amorphous SiH (atomic ratio Si:H = 95:5, ρ = 2.335 g/cm³) was studied in r2SCAN with HSE06's shift (remark: a learned potential made the glass; this method failed a lab check: refractive index), where its n at 633 nm equals 4.202.
amorphous In0.66Ga0.22Si0.12Ox was studied in r2SCAN with HSE06's shift (remark: a learned potential made the glass), where its n at 633 nm equals 1.993.